Computed values

Crystal; Symmetry; Functional; Result
10^20.5 cm⁻³ Ga-doped silicon grown at a temperature of 1200 °C; -; HSE (25% exact exchange in Si, 33% in Ge); acceptor level 0.0513 eV
trigonal La₂RhI₂; P-3m1; vdW-DF-cx; net moment 0.0 μB/atom